Computed values

When C<sub>5</sub>H<sub>5</sub>N<sub>3</sub>O (P-1, no. 2) is calculated with r2SCAN+D3(BJ), the cell volume is 259.7 Å³ and the number of formula units Z is 2.
We ran MACE-MPA-0 (machine-learned potential) on GaAuYLi (F-43m, no. 216) and found that its unit cell volume is 299.2 Å³, its number of atoms in the cell is 16 and its volume per atom is 18.70 Å³.
We ran r²SCAN on Ir<sub>3</sub>Ru (R-3m, no. 166) and found that its unit cell volume (hexagonal axes) is 168.4 Å³, its number of formula units Z is 3 and its volume per atom is 14.03 Å³.
We ran PET-OMat-S (machine-learned potential) on Ti2MnNi2CoAl2 (P-4m2) and found that its volume of the conventional unit cell is 100.5 Å³ and its number of formula units Z is 1.
When Ag<sub>3</sub>Au (Fmmm, no. 69) is calculated with r²SCAN, the cell volume (16 atoms) is 277.2 Å³ and the volume per atom is 17.33 Å³.
When α-V<sub>2</sub>C is calculated with BLYP, the cell volume (12 atoms) is 135.4 Å³.
We ran r²SCAN on CuNbTi (P4/nmm, no. 129) and found that its cell volume V (6 atoms) is 92.70 Å³.
When Rb4KPu3O12 (I4/m) is calculated with r2SCAN+U, the volume of the conventional unit cell (Z = 2) is 671.2 Å³.
We ran r²SCAN on Ni13Pd4Zn2In5N4 (P4/mmm) and found that its unit cell volume is 342.2 Å³ and its number of atoms in the cell is 28.
When Ru<sub>2</sub>YGeP (I4mm, no. 107) is calculated with vdW-DF, the cell volume is 176.4 Å³ and the number of atoms in the cell is 10.
When GaAuMg<sub>2</sub>S<sub>4</sub> (I-42m, no. 121) is calculated with GGA-PBEsol, the cell volume (Z = 2) is 344.9 Å³.
When SnAg<sub>2</sub>LaGe (I4mm, no. 107) is calculated with HISS, the volume of the unit cell is 227.0 Å³ and the number of formula units Z is 2.
When Mg<sub>2</sub>VP<sub>3</sub>O<sub>11</sub> (P2<sub>1</sub>/c, no. 14) is calculated with r2SCAN+U, the cell volume (Z = 4) is 783.4 Å³ and the volume per atom is 11.52 Å³.
When V<sub>2</sub>AgLi<sub>3</sub>K<sub>2</sub>O<sub>8</sub> (P-4, no. 81) is calculated with HSE, the cell volume V is 213.9 Å³ and the number of formula units Z is 1.
We ran MS1 on NbCrBa<sub>2</sub>S<sub>6</sub> (Fm-3m, no. 225) (remark: not the ground state) and found that its cell volume is 907.0 Å³, its number of atoms in the cell is 40 and its volume per atom is 22.68 Å³.
When IrPt2Fe (Pmmm) is calculated with HSE (remark: not the ground state; doubtful), the conventional cell volume (Z = 1) is 58.15 Å³.
We ran SevenNet-l3i5 (machine-learned potential) on ZnCdO<sub>2</sub> (I4<sub>1</sub>/amd, no. 141) and found that its volume of the conventional unit cell is 193.0 Å³, its number of formula units Z is 4 and its volume per atom is 12.06 Å³.
When MoBaO<sub>4</sub> (I4<sub>1</sub>/amd, no. 141) is calculated with r²SCAN, the unit cell volume is 458.7 Å³, the number of atoms in the cell is 24 and the volume per atom is 19.11 Å³.
When Tl<sub>2</sub>NaO<sub>2</sub>Cl<sub>3</sub> (Pmmn, no. 59) is calculated with r2SCAN+rVV10, the unit-cell volume is 344.0 Å³ and the number of atoms in the cell is 16.
We ran r²SCAN on K3PtIn (P-6m2) and found that its unit cell volume (5 atoms) is 237.6 Å³.
We ran SevenNet-l3i5 (machine-learned potential) on FeNaAs (P4/nmm, no. 129) and found that its conventional cell volume (Z = 2) is 106.6 Å³.
When Pd<sub>3</sub>Sr<sub>2</sub> (Immm, no. 71) is calculated with GGA-PBEsol, the unit cell volume (Z = 2) is 226.3 Å³.
When Ni<sub>10</sub>Ge<sub>3</sub>O<sub>16</sub> (R-3m, no. 166) is calculated with r2SCAN+U, the cell volume V (hexagonal axes, Z = 3) is 855.2 Å³.
When TiMoRu3Co3 (P4mm) is calculated with revTPSS, the cell volume V is 100.3 Å³ and the number of formula units Z is 1.